First-principles data

1. InGaZnO4 (IGZO) in No. 10, nitrogen–magnesium defect pair (N_O–Mg_Zn), chemically ordered alloy: r2SCAN transition level ε(0/-) measured from the VBM 1.19 eV
2. GaIn2AgSc4 in No. 166: r2SCAN first-neighbor distance r(Sc–Ga) 2.94 Å, first-neighbor distance r(Sc–In) 2.96 Å, first-neighbor distance r(Sc–Ag) 3.03 Å
3. AlNiRu2 in No. 225: PBEsol ΔHf -0.15 eV atom⁻¹
4. ThSi2-type barium digermanide: r2SCAN ρ (I ∥ a) at 300 K 95 μΩ·cm, resistivity ρc at T = 300 K 170 μΩ·cm
5. Sr6YRhB6O18 in No. 148, nitrogen-on-oxygen substitution (N_O), site (0.04, 0.16, 0.39), multiplicity 18, Wyckoff letter f: r²SCAN with HSE06 band edges transition level ε(+/0) measured from the VBM 0.86 eV, transition level ε(+/0) measured down from the CBM 3.53 eV, transition level ε(0/-) measured from the VBM 2.46 eV, transition level ε(0/-) measured down from the CBM 1.94 eV
6. UAg3I2F6 in No. 12: r²SCAN+U magnetization 0.044 T
7. Al3FeTi3Si2 in No. 189: r²SCAN with spin–orbit coupling Ti orbital moment for magnetization along the c axis -0.004 μ_B, orbital moment per Ti atom (M ∥ a) -0.004 μ_B
8. AuIr17La27 in No. 1, dilute limit of Au doping: r2SCAN impurity solution enthalpy -1.34 eV, dopant ΔH_sol at saturation 0.17 eV, change in supercell volume induced by a single dopant atom 7.2 Å^3
9. MnAuF6 in C2/c: r²SCAN+U C11 76.4 GPa, C12 22.5 GPa, C13 47.4 GPa, C22 33.4 GPa, C23 29.2 GPa, C33 84.4 GPa
10. cubic calcium metatantalate: r2SCAN pressure derivative of the band gap 21.2 meV/GPa, calculated band gap volume deformation potential -3.62 eV, calculated change in the smallest direct energy gap per unit volumetric strain -3.62 eV, inverse volume compressibility 171 GPa
11. LaAuZn2 in F-43m: r2SCAN per-atom electron population of the occupied Zn(3d) states 10, occupied Zn 3d band center relative to the Fermi level -7.25 eV
12. NbLaPb2O6 in No. 12: r2SCAN ΔHf -2.50 eV atom⁻¹
13. In2GeTe in No. 122: r²SCAN+rVV10 incompressibility 45 GPa
14. Rh2TiSc in No. 123: r2SCAN ΔHf -0.93 eV atom⁻¹
15. GaSrAs in No. 62: r²SCAN with spin–orbit coupling (remark: The undoped crystal's own electrons and holes change the coefficient by 10 μV/K or more up to 10²⁰ per cm³ at 300 K, up to 10²⁰ at 600 K and up to 10²⁰ at 900 K, and the second set's often at heavier doping and lower temperature too. Those values hang on the overlap, and on giving electrons and holes the same relaxation time. r2SCAN can close a real gap. HSE06 gives these bands no gap) intrinsic Seebeck coefficient along the a axis at 300 K -9 μV K⁻¹, intrinsic Seebeck coefficient along the a axis at 600 K -50 μV K⁻¹, intrinsic Seebeck coefficient along the a axis at 900 K -69 μV K⁻¹, intrinsic b-axis thermopower at 300 K 56 μV K⁻¹, intrinsic b-axis thermopower at 600 K 58 μV K⁻¹, intrinsic b-axis thermopower at 900 K 48 μV K⁻¹
16. VSc2PO8 in No. 119, at 6 GPa: vdW-DF3-opt2 me* 1.49 m₀